At the optPBE-vdW level, Fe2AgGa3 (P4/mmm) shows a unit cell volume of 83.80 Å³, a number of formula units Z of 1 and a volume per atom of 13.97 Å³.
According to PBEsol+D3(BJ), AlGaP2 (P-4m2) has a unit cell volume (4 atoms) of 79.21 Å³ and a volume per atom of 19.80 Å³.
At the PBE level, double perovskite Ba2YNbO6 shows a unit cell volume of 614.9 Å³, a number of atoms in the cell of 40 and a volume per atom of 15.37 Å³.
At the r2SCAN level, orthorhombic cadmium tin arsenide (CdSnAs2) (Ama2) shows a unit cell volume (32 atoms) of 913.5 Å³.
At the OFR2 level, hexagonal ZrO (P-62m) shows a unit cell volume of 76.26 Å³, a number of atoms in the cell of 6 and a volume per atom of 12.71 Å³.
According to r2SCAN+D3(BJ), CdZnCl2Br2 (Cm) has a unit cell volume of 299.6 Å³, a number of atoms in the cell of 12 and a volume per atom of 24.97 Å³.
At the r2SCAN level, monoclinic lithium dysprosium holmium selenide (Li3Dy2HoSe6) (C2/m) shows a unit cell volume (Z = 2) of 552.0 Å³.
According to PBEsol, Pd has a unit cell volume (4 atoms) of 58.36 Å³ and a volume per atom of 14.59 Å³.
According to PBE, trigonal tungsten molybdenum nitride (WMo5N6) (P-3m1) has a unit cell volume of 121.3 Å³ and a number of formula units Z of 1.
According to PET-OMAD-S (machine-learned potential), HfWSi (Ima2) has a unit cell volume of 192.2 Å³, a number of atoms in the cell of 12 and a volume per atom of 16.02 Å³.
At the vdW-DF-cx level, orthorhombic BiBrF2 (Pmmn) shows a unit cell volume (Z = 2) of 178.1 Å³ and a volume per atom of 22.26 Å³.
According to PBEsol, orthorhombic TiMoNi2Al4 intermetallic (Pmm2) has a unit cell volume of 109.6 Å³ and a number of formula units Z of 1.